- LiBa₃NbO₆ (#167): r2SCAN electron effective mass in the ab plane 1.7 m0, electron m* (∥ c) 0.65 m0
- C7H5FN2S (P21/c): r2SCAN+rVV10 electron m* (∥ c) 11 m0, me* along b 20 m0